According to DFT (LDA), Ag3Sb (#59) (under +2% of biaxial strain in the (010) plane) has a density of states within about 0.4 eV of the Fermi energy of 0.254 states/eV per atom.
According to DFT (r2SCAN), KAgTa2O6 (#225) has a signed distance to the hull of all other phases (positive above) of 19 meV per atom.
At the DFT-PBEsol level, Pb4Se3S (#221) shows a crystallographic density Dx of 8.189 g/cm3, an average nearest-neighbour interatomic distance of 3.030 angstrom, a cell parameter a of 6.060 angstrom, an average distance from Se to its 6 nearest neighbors of 3.030 angstrom and an average distance from S to its 6 nearest neighbors of 3.030 angstrom.
At the hybrid DFT (HSE06) level, LiAgBr2 (#31) shows a computed energy gap of 3.5 eV.
At the DFT (LDA) level, MgCdTe2 (#156) shows a mean atomic volume of 33 Å³ per atom.
According to PBEsol on HSE06 bands + spin-orbit coupling, HAlO2 (#31) (+1.5% biaxial strain in the (001) plane) has a directionally averaged electron mobility at 300 K of 216.5 cm² V⁻¹ s⁻¹, an average electron mobility in the strained plane at 300 K of 228.4 cm² V⁻¹ s⁻¹ and a μe at 300 K (⊥ strained plane) of 192.5 cm² V⁻¹ s⁻¹.
According to MACE-MPA-0+D3(BJ) (machine-learned potential), a 2D sheet of ZrV2O6H2 (#164) (1 layer) has a cleaving energy of 0.1 J m-2.
At the DFT (r2SCAN) level, Cs2OsWO8 (#121) shows a computed direct gap Eg^dir of 1.42 eV.
According to rev-vdW-DF2, GeNCl (Pca21) has an exfoliation energy per unit area of 10.8 meV Å⁻².
At the DFT (r2SCAN) level, BaCoNi4As3 (#63) shows a net spin moment of 0.0 μB/atom.
According to optB88-vdW, SnGeSSe (R3m) has an electron effective mass m* of 0.18 m_0.
At the DFT (r2SCAN) level, NaScSe2 (#166) shows a computed direct gap Eg^dir of 2.30 eV.